Calculated properties

Crystal; Space group; Theory; L* (CIELAB colour); a* (CIELAB colour); b*; C* (CIELAB color)
LaPtGa₂Si; #107; r2SCAN; 79; 0.00; 4; 4